Simulation summary

trigonal TiRe2 in P-3m1, No. 164 / DFT-r2SCAN / total spin moment 0.00 μB/formula unit
MnFePt6 in P4/mmm / PW91 / magnetic moment 8.89 μB/formula unit
tetragonal CaCoO in P42/mmc, No. 131 / optB88-vdW (remark: another spin order may be lower) / magnetic moment 1.00 μB per formula unit
rhombohedral CdZnTeS in R3m, No. 160 / r2SCAN+rVV10 / M_tot per f.u. 0.00 Bohr magnetons
rhombohedral EuIrGe2 in R-3m, No. 166 / optB86b-vdW+U (remark: another spin order may be lower) / M_tot per f.u. 6.95 Bohr magnetons
triclinic BaGa2GeSe6 (BGGSe) in P1, No. 1 / r2SCANh / magnetic moment 0.00 μB per formula unit
cubic HfRe2Si in Fm-3m, No. 225 / DFT-r2SCAN / total spin moment per formula unit 0.00 μB
monoclinic Ag2MgNpS4 in P2/m, No. 10 / DFT-r2SCAN / magnetic moment 0.00 μB per formula unit
tetragonal Sr5ScMn2O10 in I4/mmm, No. 139 / DFT-r2SCAN (remark: another spin order may be lower) / total magnetic moment 7.00 μB/formula unit
CoPt2 in I4/mmm / DFT-r2SCAN / total magnetic moment 2.76 μB/formula unit
Ba2FeNbO6 in I4/mmm / DFT-PBEsol (remark: another spin order may be lower) / magnetic moment 4.96 μB/formula unit
monoclinic K2AlOHF5 in P2, No. 3 / r2SCAN+rVV10 / total magnetic moment per formula unit 0.00 μB